Simulation summary

Chevrel-phase TlMo6S8 / DFT-r2SCAN / cell volume V (hexagonal axes, Z = 3) 887.4 Å³ / volume per atom 19.72 Å³